According to r2SCAN, VZnBiO$_5$ [P2$_1$/c, #14] has a Zn quadrupolar coupling constant C$_Q$ (absolute value) of 11.5 MHz, a maximum zinc nuclear quadrupole resonance (NQR) frequency of 3.24 MHz, an electric field gradient V$_{zz}$ at V of 2.34 ×10²¹ V/m², an asymmetry parameter η of the V EFG tensor of 0.34, a V quadrupolar coupling constant C$_Q$ (absolute value) of 2.94 MHz and a maximum vanadium nuclear quadrupole resonance (NQR) frequency of 0.624 MHz.
According to r2SCAN, Al$_2$Ga$_2$Sr [I4/mmm, #139] has a Ga quadrupolar coupling constant C$_Q$ (absolute value) of 28.0 MHz, a maximum gallium nuclear quadrupole resonance (NQR) frequency of 14.0 MHz, an electric field gradient V$_{zz}$ at Al of -1.20 ×10²¹ V/m², an asymmetry parameter η of the Al EFG tensor of 0.00, an Al quadrupolar coupling constant C$_Q$ (absolute value) of 4.25 MHz and a maximum aluminum nuclear quadrupole resonance (NQR) frequency of 1.28 MHz.
At the r2SCAN+U level, MgV(CO3)2 [R-3] shows a V quadrupolar coupling constant C$_Q$ (absolute value) of 0.737 MHz, a maximum vanadium nuclear quadrupole resonance (NQR) frequency of 0.158 MHz, an electric field gradient V$_{zz}$ at C of 3.00 ×10²¹ V/m², an asymmetry parameter η of the C EFG tensor of 0.00, an electric field gradient V$_{zz}$ at O of 12.4 ×10²¹ V/m² and an asymmetry parameter η of the O EFG tensor of 0.89.
At the r2SCAN level, Sc2ZrNi4Ge2Si2 [Immm] shows a Zr quadrupolar coupling constant C$_Q$ (absolute value) of 4.98 MHz, a maximum zirconium nuclear quadrupole resonance (NQR) frequency of 1.41 MHz, an electric field gradient V$_{zz}$ at Ni of -2.59 ×10²¹ V/m², an asymmetry parameter η of the Ni EFG tensor of 0.40, a Ni quadrupolar coupling constant C$_Q$ (absolute value) of 10.1 MHz and a maximum nickel nuclear quadrupole resonance (NQR) frequency of 5.20 MHz.